| Crystal | Space group | System | Method | Result |
|---|---|---|---|---|
| rhombohedral lanthanum aluminium oxide | - | Ni_i migration, q = +1, unpaired electrons: 1 | r²SCAN | migration barrier in all three dimensions 2.03 eV |
| PSN | No. 14 | - | r²SCAN | electric field gradient Vzz at Nb -1.81 ×10²¹ V/m²; ηQ(Nb) 0.67; Nb quadrupolar coupling magnitude 14.0 MHz; highest nuclear quadrupole resonance frequency of niobium 2.25 MHz |
| ScSbSe | No. 129 | +4.5% axial strain in the [001] direction | r²SCAN | average volume per atom 25.2 Å³ per atom |
| AgTeS2O8 | C2/m | - | r2SCAN+rVV10 | hole eff. mass (8° from [101]) 1.5 mₑ; hole eff. mass (2° from [10−1]) 5.8 mₑ; hole effective mass along the b axis 7.5 mₑ |
| HgTe | P3221 | Ag on Hg's site | r2SCAN+rVV10 with HSE06 band edges | (0/1-) acceptor level above the valence band 0.01 eV; (0/1-) acceptor level below the conduction band 0.95 eV |
| IrPdAs | No. 129 | - | r²SCAN | average volume per atom 15.9 Å³ per atom |
| Mg2P3I | No. 166 | - | r²SCAN | density 2.24 g cm⁻³; energy above the convex hull of competing phases 151 meV atom⁻¹; cohesive energy (E_coh) 3.04 eV/atom |
| ordered Mg0.75Cd0.25S | No. 215 | holes | HSE06+SOC | S (600 K, doping 1e+18 cm⁻³) 770 μV K⁻¹; S (600 K, doping 1e+19 cm⁻³) 572 μV K⁻¹; S (600 K, doping 1e+20 cm⁻³) 375 μV K⁻¹; S (600 K, doping 1e+21 cm⁻³) 190 μV K⁻¹ |
| La2Rh4Sb3Te | No. 115 | - | r²SCAN | DOS(EF) (with SOC) 0.66 per eV per atom |
| V4C3 | R-3m | - | r²SCAN | product of resistivity and electron mean free path along the least favourable axis 25.4 ×10⁻¹⁶ Ω m² |
| AcMoO3 | No. 74 | - | r2SCAN+U | electric field gradient Vzz at Ac -26.4 ×10²¹ V/m²; ηQ(Ac) 0.87; electric field gradient Vzz at Mo -1.45 ×10²¹ V/m²; ηQ(Mo) 0.04; Mo quadrupolar coupling magnitude 0.770 MHz; highest nuclear quadrupole resonance frequency of molybdenum 0.231 MHz |
| Cr2ZrTaO8 | No. 65 | - | r2SCAN+U | second-order elastic constant C11 501 GPa; second-order elastic constant C12 24.8 GPa; second-order elastic constant C13 118 GPa; second-order elastic constant C22 437 GPa; second-order elastic constant C23 174 GPa; second-order elastic constant C33 498 GPa |
| ZrTiPt2Si2 | No. 160 | - | HSE06 | theoretical Eg^dir 2.149 eV; modulus of rigidity (Hill average) 77.15 GPa; Hill Young's modulus EH 202.2 GPa; single-crystal elastic constant C11 293.1 GPa; single-crystal elastic constant C12 124.3 GPa; single-crystal elastic constant C13 116.4 GPa |
| indium gallium zinc oxide | No. 10 | F-H pair (F_O–H_i), long-range-ordered alloy | HSE06 | net magnetic moment of the defect with charge +2 0 μB |
| LaFeGaAl2 | No. 123 | - | r²SCAN | average iron spin moment with its induced spin polarisation included 0.98 μB |
| Y4Co2InGa3 | Cm | -1.5% uniaxial strain along [010] | GGA-PBEsol | electronic density of states near the Fermi level (within about 0.2 eV) 0.723 states/eV per atom; energy difference ΔE with respect to the unstrained lattice 0.327 meV atom⁻¹; uniaxial stress σ (positive in tension) -0.477 GPa |